Computed values

Within r2SCAN, ruthenium-99 Mössbauer spectra of Zr4Ru3Rh in Pmmm, orthorhombic is found to have a mean IS (vs. metallic Ru) of -0.05 mm/s. Ruthenium-99 Mössbauer spectra of La4Ru2In in P1, triclinic was studied in r2SCAN, where its mean IS (vs. metallic Ru) equals -0.03 mm/s. Within r2SCAN, the 99Ru Mössbauer spectrum of Sc4Ru3Pt in R-3m is found to have a mean IS (vs. metallic Ru) of -0.16 mm/s. Within r2SCAN, ruthenium-99 Mössbauer spectra of Nb2Ru5GeB2 in P4/mbm, tetragonal is found to have a mean IS (vs. metallic Ru) of -0.24 mm/s. Within r2SCAN, ruthenium-99 Mössbauer spectra of Sr2Ru7O18 in P-1, triclinic is found to have a mean IS (vs. metallic Ru) of -0.08 mm/s. The 99Ru Mössbauer spectrum of Sr11Ru10O33 in P-1 was studied in r2SCAN, where its mean IS (vs. metallic Ru) equals -0.18 mm/s.